Computed values

Q: What does DFT (r2SCAN) give for TiVMoAl [F-43m, #216]?
A: The rigidity modulus is 71.3 GPa, the Young's modulus E is 186 GPa, the Poisson's ratio is 0.30, the crystallographic density D_x is 6.09 g/cm^3, the hydrostatic bulk modulus is 156 GPa and the universal anisotropy factor A_U is 0.39.

Task: estimate the DFT (r2SCAN) result for Pd2ZnSi [Cmcm, #63].
Answer: Pd 4d orbital occupancy per atom 9.4, centroid of the occupied Pd 4d PDOS (E_F = 0) -4.01 eV, Zn 3d orbital occupancy per atom 10, centroid of the occupied Zn 3d PDOS (E_F = 0) -7.70 eV, Si 3p orbital occupancy per atom 2.9 and centroid of the occupied Si 3p PDOS (E_F = 0) -4.76 eV

Task: estimate the PBEsol+SOC result for PtNi4 [I4/mmm] (spins ferromagnetic).
Answer: density of states within about 0.4 eV of the Fermi energy 1.571 states/eV per atom, maximum local spin moment 0.652 μB and largest absolute orbital contribution to an atom's magnetic moment 0.060 μB

Task: estimate the DFT (r2SCAN) result for Ruddlesden-Popper BaLa2Fe2O7.
Answer: volume 13.4 Å3/atom